Simulation summary

ZrFeP (space group No. 189) / r2SCAN / volume of the conventional unit cell (9 atoms) 130.4 Å³